With r2SCAN meta-GGA, we obtain for LaPd3Rh4O12 in Im-3, cubic an ε″ (interband, 3 eV) of 8.8 and an ε″ (interband, 5 eV) of 6.7.